Calculated properties

CaTiF6 (Fm-3m)
functional: HSE06
computed band gap: 7.07 eV

V2Ta4C3 (P3m1), lattice fixed to that of Ta4Nb2C3
functional: r²SCAN-L
computed band gap: 0.00 eV

C14H24Ge2 (C2/m), 1 GPa
functional: mBJ
computed band gap: 5.12 eV